PET-MAD, on structures that it relaxed and DFT didn't run on Co₃Ni₂Al₅ (space group R-3m, rhombohedral), (11-20)-oriented surface (remark: on (11−20), nearest to Co) finished: barrier to splitting gaseous N2 by a learned potential, which relaxed the structures = 1.74 eV, barrier to splitting adsorbed N2 by a learned potential, which relaxed the structures = 2.08 eV, transition-state energy for splitting N2 by a learned potential, which relaxed the structures = 1.74 eV, energy of N2's fragments side by side by a learned potential, which relaxed the structures = 0.33 eV